DFT results

formula	symmetry	system	theory	vibrational entropy at 600 K by SCPH in a potential corrected to r2SCAN [J/(mol K)]
orthorhombic Au₂HgAs₂	Cmcm, #63	temperature: 600	self-consistent phonons (a learned potential corrected by r2SCAN+rVV10, on DFT's structure as the potential relaxed it when warm)	317.0